With DFT-r2SCAN, we obtain for magnesium germanium phosphide (I$\bar{4}$2d, #122) (at 600 K) a cubic forces at classical thermal displacements percent of harmonic of 24, a four phonon percent of heat carrying phonons scattering of 13 and a tunnelling percent of conductivity of 2.